DFT results

formula & space group & system & functional & remark & result \\
\hline
amorphous 55.6ZrO2-33.3HfO2-11.1La2O3 (mol%) & - & - & r²SCAN+rVV10 & a learned potential made the glass & phonon heat capacity Cv(100 K) in the harmonic approximation 0.151 J g⁻¹ K⁻¹; phonon heat capacity Cv(150 K) in the harmonic approximation 0.227 J g⁻¹ K⁻¹; phonon heat capacity Cv(200 K) in the harmonic approximation 0.285 J g⁻¹ K⁻¹; phonon heat capacity Cv(250 K) in the harmonic approximation 0.327 J g⁻¹ K⁻¹; phonon heat capacity Cv(300 K) in the harmonic approximation 0.357 J g⁻¹ K⁻¹; phonon heat capacity Cv(400 K) in the harmonic approximation 0.395 J g⁻¹ K⁻¹ \\
AuYO2 & P63/mmc & - & r²SCAN & - & mean Bader basin volume V_Bader of Y 12.7 Å³; mean Bader basin volume V_Bader of Au 25.8 Å³; mean Bader basin volume V_Bader of O 13.7 Å³ \\
MAB phase Mn2AlB2 & Cmmm & (010) surface, ending in Al over Mn & r²SCAN & - & workfunction 3.91 eV \\
Ni2AlCo2 & C2/m & - & optB88-vdW & - & N(E) within ~0.2 eV of EF 1.114 states/eV per atom; degree of spin polarisation around EF -54.29 %; largest on-site spin moment 1.196 μ_B \\